First-principles data

LaBiSe₃ (space group Cmcm) was studied in r2SCAN+rVV10, where its E_hull equals 28 meV/atom, its cohesive energy (E_coh) equals 4.35 eV atom⁻¹, its crystallographic density Dx equals 6.85 g/cc and its formation energy with SOC equals -1.310 eV atom⁻¹.

Ba₄AgAuO (space group Cmcm) was studied in r2SCAN, where its enthalpy of formation equals -1.1 eV atom⁻¹.

Within r2SCAN, Hf2PtPd (space group Amm2) is found to have an electronic density of states near the Fermi level (within about 0.2 eV) of 0.508 states/eV per atom, a mean Fermi velocity ⟨vF⟩ of 3.883 10⁵ m/s, a direction-averaged Drude plasma frequency of 3.846 eV and a ρ × λ (directional average) of 16.86 10⁻¹⁶ Ω m².

Fe₈B₃C (space group P422) was studied in HISS (remark: doubtful), where its volume per atom equals 10 Å³ per atom.